First-principles data

compound	symmetry	method	result
MgSnO3	C2/m	PET-MAD-S 1.6 (machine-learned potential)	cell volume V 235.6 Å³; number of atoms in the cell 20
La2NiAgGe4	Amm2	DFT (PBEsol)	cell volume V (Z = 2) 322.3 Å³
BAl3N4	Cm, No. 8	PET-OMAD-S (machine-learned potential)	cell volume V (32 atoms) 297.0 Å³; volume per atom 9.281 Å³
AlBi2TiO6	R-3, No. 148	DFT (PBEsol)	cell volume V (hexagonal axes, Z = 3) 343.0 Å³; volume per atom 11.43 Å³